DFT results

Compound  Space group  Functional  Remark  Magnetic moment [μB per formula unit]
triclinic KMgZr₂F₁₁  P1  DFT-r2SCAN  -  0.00
CaHF  F-43m  DFT-r2SCAN  -  0.00
EuInO2Cl  Cmcm  PBE+U  another spin order may be lower  7.0
Y2NICl2  C2/m  r²SCAN+rVV10  -  0.00